Computed values

Compound	Symmetry	Method	Result
Ga2AlP2As	Imm2	PET-OMat-S (machine-learned potential)	volume of the conventional unit cell 261.0 Å³; number of atoms in the cell 12; volume per atom 21.75 Å³
trigonal Ga2NSb	#156	GGA-PBE	conventional cell volume 303.0 Å³; number of atoms in the cell 16
alpha-Ti3SiC2	-	r²SCAN	conventional cell volume (Z = 2) 144.0 Å³
tetragonal HfCuNS	#129	r²SCAN	conventional cell volume (Z = 2) 114.2 Å³; volume per atom 14.27 Å³
orthorhombic In2Al2Cu2Fe	#22	GGA-PBEsol	unit cell volume (Z = 4) 439.3 Å³
rhombohedral PtIr3Eu2	#166	GGA-PBEsol	unit cell volume (hexagonal axes, 18 atoms) 325.7 Å³; volume per atom 18.10 Å³
tetragonal GaPb2	#139	GGA-PBE	unit cell volume 169.8 Å³; number of formula units Z 2
tetragonal ZnCs2SiTe4	#121	PET-OMat-S+D3(BJ) (machine-learned potential)	volume of the conventional unit cell 570.5 Å³; number of atoms in the cell 16; volume per atom 35.65 Å³
orthorhombic Mo3B2C	#65	r²SCAN	cell volume (Z = 2) 125.3 Å³; volume per atom 10.44 Å³
Hg4S3Se	P3m1	r²SCAN+SOC	unit cell volume 212.9 Å³; number of atoms in the cell 8
Se2Cl	C2/m	DFT-LDA	unit cell volume 284.5 Å³; number of atoms in the cell 12
trigonal Zr3Sr2BaO9	#164	rigid-ion Morse (force field)	volume of the conventional unit cell (Z = 1) 217.7 Å³; volume per atom 14.51 Å³
orthorhombic GaRu2V2	#63	r²SCAN	unit cell volume (20 atoms) 267.1 Å³
monoclinic WHf3C4	#12	MACE-MPA-0 (machine-learned potential)	unit cell volume 190.7 Å³; number of formula units Z 2
spinel Ga2CdO4	-	vdW-DF-C09	cell volume V (56 atoms) 650.5 Å³; volume per atom 11.62 Å³
Zr3W3Al2C4	P3m1	vdW-DF-cx	cell volume V (Z = 1) 163.9 Å³
tetragonal SnGeS4	#82	r²SCAN	volume of the conventional unit cell (12 atoms) 318.2 Å³
cubic perovskite ZnKF3	#221	GGA-PBE	unit-cell volume (5 atoms) 70.55 Å³
orthorhombic Ru2DyBP	#63	GGA-PBEsol	unit cell volume (Z = 4) 293.0 Å³
rhombohedral SnSc2Te	#166	r²SCAN	volume of the conventional unit cell (hexagonal axes) 309.7 Å³; number of atoms in the cell 12; volume per atom 25.81 Å³
FeZr2F11	Ibam	r²SCAN+U	unit cell volume 762.2 Å³; number of atoms in the cell 56
orthorhombic MoTi	#65	GGA-PBE	volume of the unit cell (Z = 2) 63.87 Å³
antifluorite Li2S	Fm-3m	vdW-DF2	volume of the unit cell (Z = 4) 190.2 Å³; volume per atom 15.85 Å³
NaTaSe2	P-6m2	r²SCAN+rVV10	conventional cell volume 80.24 Å³; number of atoms in the cell 4
tetragonal GaFe5Mn2	#139	GGA-PBEsol	cell volume (Z = 2) 174.6 Å³
orthorhombic Cr2WSi6	#21	MACE-MPA-0+D3(BJ) (machine-learned potential)	cell volume (Z = 2) 219.6 Å³
tetragonal SnHgCuAuTe4	#82	r²SCAN	unit cell volume (Z = 2) 507.2 Å³
MoSi2-type CuHf2	#139	B3LYP	volume of the conventional unit cell (Z = 2) 116.6 Å³
wurtzite BP	-	GGA-PBEsol	unit cell volume 46.17 Å³; number of atoms in the cell 4; volume per atom 11.54 Å³
orthorhombic Zn2MgS3	#36	HSE	volume of the conventional unit cell (Z = 4) 500.6 Å³
alpha-GaAsO4	-	MS2	conventional cell volume 247.9 Å³; number of atoms in the cell 18; volume per atom 13.77 Å³
Ga7N2P2As3	R3m	SCAN+rVV10	unit-cell volume (hexagonal axes, Z = 3) 778.8 Å³